Q: What does r2SCAN meta-GGA give for Ca2Ag4InSn3 (space group P-4m2)?
A: The N(EF) with SOC is 0.42 per eV per atom.

Q: What does r2SCAN+rVV10 give for F-43m NiMnSb(100) on P21/c Ag2SiS3(001)?
A: The shortest distance across the interface is 2.19 Å and the interface dipole barrier is -0.78 eV.